Simulation summary

| Formula | Space group | Functional | Result |
|---|---|---|---|
| TaXeF7 | P21 | r2SCAN+D4 | unit-cell volume (18 atoms) 346.0 Å³ |
| Ga16V2O29 | P321 | r2SCAN+rVV10 | unit-cell volume 487.4 Å³; number of formula units Z 1 |
| Mo5Nb2V | I4/mmm | DFT (r2SCAN) | unit-cell volume 253.3 Å³; number of atoms in the cell 16 |
| CdO | Fm-3m | DFT (r2SCAN) | unit-cell volume (Z = 4) 105.5 Å³ |